When the neutral iridium vacancy in tetragonal IrCuO4 (I41md) (pure-element reservoirs, 24-atom supercell) is calculated with HSE06 (remark: doubtful: it includes the strain energy of another functional's geometry), the ΔEf is 8.60 eV.
When a neutral copper antisite on the manganese site in tetragonal Mn2Rh9Cu (P4/mmm) (pure-element reservoirs, 48-atom supercell) is calculated with r²SCAN+rVV10 (remark: doubtful: it includes the strain energy of another functional's geometry), the ΔEf is 1.27 eV.
We ran r²SCAN+SOC on a neutral Al vacancy (8-fold site) in RuCu2Al3 (P4/mmm) (24-atom cell, from the pure elements) and found that its ΔEf is 1.52 eV.
When the neutral phosphorus vacancy (site 1 of 2) in trigonal B3P2As (P3m1) (pure-element reservoirs, 24-atom supercell) is calculated with LAK (remark: doubtful: it includes the strain energy of another functional's geometry), the ΔEf is 4.88 eV.